DFT results

[r2SCAN meta-GGA] CoSn4 (space group P3_121, no. 152): electron occupation of the 3d subshell per cobalt atom = 8.0, occupied Co 3d band centre relative to E_F = -1.60 eV, electron occupation of the 5s subshell per tin atom = 1.5, occupied Sn 5s band centre relative to E_F = -7.06 eV, electron occupation of the 5p subshell per tin atom = 2.5, occupied Sn 5p band centre relative to E_F = -3.58 eV
[r2SCAN meta-GGA] V3CrC (space group C2/m, no. 12): electron occupation of the 3d subshell per vanadium atom = 3.9, occupied V 3d band centre relative to E_F = -2.12 eV, electron occupation of the 3d subshell per chromium atom = 5.2, occupied Cr 3d band centre relative to E_F = -1.79 eV, electron occupation of the 2p subshell per carbon atom = 3.3, occupied C 2p band centre relative to E_F = -4.47 eV
[r2SCAN meta-GGA] ZrAuGe2 (space group P4/nmm, no. 129): electron occupation of the 4d subshell per zirconium atom = 3.2, occupied Zr 4d band centre relative to E_F = -2.36 eV, electron occupation of the 5d subshell per gold atom = 9.6, occupied Au 5d band centre relative to E_F = -4.96 eV, electron occupation of the 4s subshell per germanium atom = 1.4, occupied Ge 4s band centre relative to E_F = -8.53 eV
[r2SCAN+U] Ca3Fe2Hf2SiO12 (space group I4_1/acd, no. 142): electron occupation of the 2p subshell per oxygen atom = 5.2, VBM-referenced center of mass of the occupied O 2p partial DOS = -2.33 eV
[r2SCAN+rVV10] C10H14 (space group P21/c): electron occupation of the 2p subshell per carbon atom = 3.2, VBM-referenced center of mass of the occupied C 2p partial DOS = -4.97 eV, electron occupation of the 1s subshell per hydrogen atom = 0.7, VBM-referenced center of mass of the occupied H 1s partial DOS = -4.98 eV
[r2SCAN meta-GGA] Rh4Pt4Sn (space group I4/mmm, no. 139): electron occupation of the 4d subshell per rhodium atom = 8.3, occupied Rh 4d band centre relative to E_F = -2.59 eV, electron occupation of the 5d subshell per platinum atom = 8.9, occupied Pt 5d band centre relative to E_F = -3.57 eV, electron occupation of the 5s subshell per tin atom = 1.2, occupied Sn 5s band centre relative to E_F = -9.05 eV
[r2SCAN meta-GGA] Sc4WRu5 (space group P4/mmm): electron occupation of the 3d subshell per scandium atom = 1.8, occupied Sc 3d band centre relative to E_F = -1.95 eV, electron occupation of the 5d subshell per tungsten atom = 4.7, occupied W 5d band centre relative to E_F = -3.76 eV, electron occupation of the 4d subshell per ruthenium atom = 7.5, occupied Ru 4d band centre relative to E_F = -2.18 eV
[r2SCAN meta-GGA] SrRh2B2N (space group I4/mmm, no. 139): electron occupation of the 4d subshell per rhodium atom = 8.3, occupied Rh 4d band centre relative to E_F = -2.38 eV, electron occupation of the 2p subshell per boron atom = 2.1, occupied B 2p band centre relative to E_F = -4.52 eV, electron occupation of the 2p subshell per nitrogen atom = 4.3, occupied N 2p band centre relative to E_F = -5.19 eV
[r2SCAN+rVV10] C14H14AgN5O2 (space group P2/c, no. 13): electron occupation of the 2p subshell per nitrogen atom = 3.2, VBM-referenced center of mass of the occupied N 2p partial DOS = -4.89 eV, electron occupation of the 1s subshell per hydrogen atom = 0.7, VBM-referenced center of mass of the occupied H 1s partial DOS = -6.19 eV
[r2SCAN meta-GGA] VCrP2 (space group P-3m1, no. 164): electron occupation of the 3d subshell per vanadium atom = 4.0, occupied V 3d band centre relative to E_F = -2.28 eV, electron occupation of the 3d subshell per chromium atom = 5.1, occupied Cr 3d band centre relative to E_F = -2.57 eV, electron occupation of the 3p subshell per phosphorus atom = 3.8, occupied P 3p band centre relative to E_F = -4.02 eV
[r2SCAN meta-GGA] Ru2InSn (space group Fm-3m, no. 225): electron occupation of the 4d subshell per ruthenium atom = 7.6, occupied Ru 4d band centre relative to E_F = -1.91 eV, electron occupation of the 5s subshell per indium atom = 1.0, occupied In 5s band centre relative to E_F = -6.77 eV, electron occupation of the 5p subshell per indium atom = 2.0, occupied In 5p band centre relative to E_F = -4.07 eV
[r2SCAN meta-GGA] Ba6Bi6O17 (space group Immm, no. 71): electron occupation of the 5p subshell per barium atom = 5.9, occupied Ba 5p band centre relative to E_F = -13.05 eV, electron occupation of the 6s subshell per bismuth atom = 1.4, occupied Bi 6s band centre relative to E_F = -9.15 eV, electron occupation of the 6p subshell per bismuth atom = 1.3, occupied Bi 6p band centre relative to E_F = -5.09 eV
[r2SCAN meta-GGA] Rh5Pt7 (space group P-1, no. 2): electron occupation of the 4d subshell per rhodium atom = 8.2, occupied Rh 4d band centre relative to E_F = -2.80 eV, electron occupation of the 5d subshell per platinum atom = 8.9, occupied Pt 5d band centre relative to E_F = -3.65 eV
[r2SCAN meta-GGA] V2Pd8Al (space group C2/m, no. 12): electron occupation of the 3d subshell per vanadium atom = 3.7, occupied V 3d band centre relative to E_F = -1.87 eV, electron occupation of the 4d subshell per palladium atom = 9.3, occupied Pd 4d band centre relative to E_F = -3.15 eV, electron occupation of the 3p subshell per aluminum atom = 2.1, occupied Al 3p band centre relative to E_F = -3.80 eV
[r2SCAN+rVV10] C13H17ClN2O (space group P-1, no. 2): electron occupation of the 2p subshell per nitrogen atom = 3.7, VBM-referenced center of mass of the occupied N 2p partial DOS = -5.96 eV, electron occupation of the 3p subshell per chlorine atom = 5.7, VBM-referenced center of mass of the occupied Cl 3p partial DOS = -0.82 eV
[r2SCAN meta-GGA] CrSb2F (space group I4/mmm, no. 139): electron occupation of the 2p subshell per fluorine atom = 5.7, occupied F 2p band centre relative to E_F = -3.72 eV
[r2SCAN meta-GGA] Ti2Fe2Co2GaAl (space group P-4m2, no. 115): electron occupation of the 4s subshell per gallium atom = 1.2, VBM-referenced center of mass of the occupied Ga 4s partial DOS = -7.73 eV, electron occupation of the 4p subshell per gallium atom = 2.7, VBM-referenced center of mass of the occupied Ga 4p partial DOS = -3.64 eV, electron occupation of the 3p subshell per aluminum atom = 2.6, VBM-referenced center of mass of the occupied Al 3p partial DOS = -3.48 eV
[r2SCAN+rVV10] SbTe (space group Imm2, no. 44): electron occupation of the 5s subshell per antimony atom = 1.8, occupied Sb 5s band centre relative to E_F = -9.14 eV, electron occupation of the 5p subshell per antimony atom = 3.0, occupied Sb 5p band centre relative to E_F = -3.42 eV, electron occupation of the 5s subshell per tellurium atom = 1.9, occupied Te 5s band centre relative to E_F = -11.20 eV
[r2SCAN+rVV10] Rb2HgHCl5 (space group Cmc2_1, no. 36): electron occupation of the 4p subshell per rubidium atom = 6.0, VBM-referenced center of mass of the occupied Rb 4p partial DOS = -8.73 eV, electron occupation of the 5d subshell per mercury atom = 9.9, VBM-referenced center of mass of the occupied Hg 5d partial DOS = -4.95 eV, electron occupation of the 1s subshell per hydrogen atom = 0.5, VBM-referenced center of mass of the occupied H 1s partial DOS = -5.36 eV
[r2SCAN meta-GGA] Rh2ZnSi (space group Fm-3m, no. 225): electron occupation of the 4d subshell per rhodium atom = 8.6, occupied Rh 4d band centre relative to E_F = -3.60 eV, electron occupation of the 3d subshell per zinc atom = 10, occupied Zn 3d band centre relative to E_F = -8.16 eV, electron occupation of the 3p subshell per silicon atom = 2.9, occupied Si 3p band centre relative to E_F = -5.48 eV
[r2SCAN meta-GGA] BaIn3 (space group P6_3/mmc, no. 194): electron occupation of the 5p subshell per barium atom = 5.9, occupied Ba 5p band centre relative to E_F = -13.70 eV, electron occupation of the 5s subshell per indium atom = 1.3, occupied In 5s band centre relative to E_F = -4.71 eV, electron occupation of the 5p subshell per indium atom = 2.1, occupied In 5p band centre relative to E_F = -2.32 eV
[r2SCAN+rVV10] C20H13Cl2N3 (space group P-1): electron occupation of the 2p subshell per carbon atom = 2.8, VBM-referenced center of mass of the occupied C 2p partial DOS = -5.05 eV, electron occupation of the 1s subshell per hydrogen atom = 0.7, VBM-referenced center of mass of the occupied H 1s partial DOS = -6.05 eV, electron occupation of the 2p subshell per nitrogen atom = 3.4, VBM-referenced center of mass of the occupied N 2p partial DOS = -4.55 eV
[r2SCAN meta-GGA] TiAsTe (space group Immm): electron occupation of the 5s subshell per tellurium atom = 1.8, occupied Te 5s band centre relative to E_F = -11.59 eV, electron occupation of the 5p subshell per tellurium atom = 4.2, occupied Te 5p band centre relative to E_F = -3.31 eV
[r2SCAN meta-GGA] Cs2PdPoO6 (space group P-3m1): electron occupation of the 2p subshell per oxygen atom = 4.9, VBM-referenced center of mass of the occupied O 2p partial DOS = -1.87 eV